{"compound": "FeCoP3Se", "space_group": "#2", "method": "r2SCAN meta-GGA", "M_tot per f.u. [Bohr magnetons]": 0.00}
{"compound": "Ti6MnGe", "space_group": "#115", "method": "r2SCAN meta-GGA", "remark": "the magnetic order is undecided", "total magnetic moment [μB per formula unit]": 1.8}
{"compound": "Mo2ReSiC", "space_group": "#63", "method": "r2SCAN meta-GGA", "total magnetic moment [μB per formula unit]": 0.00}
{"compound": "CoHfF6", "space_group": "Fm-3m", "method": "GGA-PBEsol", "remark": "other calculations of this phase find no net moment", "magnetic moment [μB/formula unit]": 3.00}
{"compound": "LiSr4BiTe3", "space_group": "#129", "method": "r2SCAN+rVV10", "total spin moment per formula unit [μB]": 0.00}
{"compound": "Ba2Au3Si", "space_group": "#69", "method": "r2SCAN+rVV10", "net magnetic moment [μB/formula unit]": 0.00}
{"compound": "NaClO4", "space_group": "#216", "method": "r2SCAN meta-GGA", "total magnetic moment per formula unit [μB]": 0.00}
{"compound": "Cr2HfTiN4", "space_group": "P2/m", "method": "WC", "remark": "another spin order may be lower", "magnetic moment [μB/formula unit]": 4.10}